Calculated properties

1. Ag1 Sr3 Zn1 (P21/m): r²SCAN shear modulus 9.1 GPa, Young's modulus of elasticity 24.2 GPa, transverse contraction ratio 0.32, density 4.08 g/cm^3, bulk modulus (K) 22.0 GPa, AU 0.80
2. Au4 Ca2 Ga3 Sn1 (P-4m2): r²SCAN shear modulus 18.4 GPa, Young's modulus of elasticity 51.3 GPa, transverse contraction ratio 0.39, density 9.36 g/cm^3, bulk modulus (K) 76.3 GPa, AU 0.77
3. C8 Ge1 Si7 (P3m1): r2SCAN+rVV10 shear modulus 196 GPa, Young's modulus of elasticity 455 GPa
4. F3 N1 (P63mc): r²SCAN shear modulus 2 GPa, Young's modulus of elasticity 5 GPa